Formula, Space group, Method, Result
barium zinc vanadium fluoride BaZnVF7, No. 14, HSE06, sizes of the largest moments within atomic spheres (V) 1.50 μB
Ti3O4, Fmm2, HSE06, sizes of the largest moments within atomic spheres (Ti) 0.82 μB
lanthanum copper nickel oxide La2CuNiO6, No. 2, HSE06, sizes of the largest moments within atomic spheres (Cu) 0.95 μB; sizes of the largest moments within atomic spheres (Ni) 0.84 μB; sizes of the largest moments within atomic spheres (O) 0.12 μB
lanthanum cobalt ruthenium oxide La2CoRuO8, No. 2, HSE06, sizes of the largest moments within atomic spheres (Co) 1.74 μB; sizes of the largest moments within atomic spheres (Ru) 0.43 μB; sizes of the largest moments within atomic spheres (O) 0.22 μB
barium osmium oxide Ba11Os4O24, No. 88, HSE06, sizes of the largest moments within atomic spheres (Os) 0.89 μB; sizes of the largest moments within atomic spheres (O) 0.10 μB
lithium cadmium platinum oxide Li3Cd2PtO6, No. 12, HSE06, sizes of the largest moments within atomic spheres (Pt) 0.37 μB
MgMnI4, R-3m, HSE06, sizes of the largest moments within atomic spheres (Mn) 4.63 μB
francium cadmium nickel fluoride Fr4CdNi3F12, No. 166, HSE06, sizes of the largest moments within atomic spheres (Ni) 1.76 μB
strontium gallium chromium oxide SrGa3Cr9O19, No. 194, HSE06, sizes of the largest moments within atomic spheres (Cr) 2.45 μB
Ca2Co2CP2, C2/m, HSE06, sizes of the largest moments within atomic spheres (Co) 1.20 μB
copper chromium oxide Cu2Cr2O7, No. 43, HSE06, sizes of the largest moments within atomic spheres (Cr) 0.76 μB; sizes of the largest moments within atomic spheres (Cu) 0.72 μB; sizes of the largest moments within atomic spheres (O) 0.10 μB
NiF3, C2/m, HSE06, sizes of the largest moments within atomic spheres (Ni) 0.87 μB
barium vanadium oxide Ba3VO5, No. 130, HSE06, sizes of the largest moments within atomic spheres (V) 0.72 μB
Na3TiP3O9N, No. 1, HSE06, sizes of the largest moments within atomic spheres (Ti) 0.72 μB
copper cobalt oxide CuCoO3, No. 148, HSE06, sizes of the largest moments within atomic spheres (Cu) 1.05 μB
Mn4O7F, No. 4, HSE06, sizes of the largest moments within atomic spheres (Mn) 3.19 μB; sizes of the largest moments within atomic spheres (O) 0.12 μB
cesium rhodium sulfide Cs2Rh3S4, No. 69, HSE06, sizes of the largest moments within atomic spheres (Rh) 0.73 μB; sizes of the largest moments within atomic spheres (S) 0.12 μB
indium chromium fluoride In2Cr3F8, No. 2, HSE06, sizes of the largest moments within atomic spheres (Cr) 3.15 μB
PbFe3O(PO4)3, No. 11, HSE06, sizes of the largest moments within atomic spheres (Fe) 4.07 μB; sizes of the largest moments within atomic spheres (O) 0.13 μB
BaSrCoO4, P21/m, HSE06, sizes of the largest moments within atomic spheres (Co) 3.02 μB; sizes of the largest moments within atomic spheres (O) 0.42 μB
potassium calcium chromium oxide KCaCrO4, No. 11, HSE06, sizes of the largest moments within atomic spheres (Cr) 0.77 μB
C20H8F12N2O8Ru2, P-1, HSE06, sizes of the largest moments within atomic spheres (Ru) 0.76 μB
rubidium niobium chloride Rb2NbCl6, No. 225, HSE06, sizes of the largest moments within atomic spheres (Nb) 0.64 μB
silver tin fluoride Ag4SnF10, No. 87, HSE06, sizes of the largest moments within atomic spheres (Ag) 0.35 μB; sizes of the largest moments within atomic spheres (F) 0.19 μB